Computed values

- cadmium aluminum selenide (Fd-3m): PBE unit cell volume 1318 Å³, number of atoms in the cell 56, volume per atom 23.54 Å³